BaHf4N6 (Cmcm) was studied in DFT-r2SCAN, where its theoretical minimum vertical band gap in the presence of SOC equals 0.74 eV.

Within r2SCAN+rVV10, Tl3PS4 (Pnma) is found to have a theoretical minimum vertical band gap in the presence of SOC of 2.03 eV. Experimentally, it has a band gap of 2.2 eV (from P K emission and absorption edges, error 0.3 eV, X-ray emission and absorption).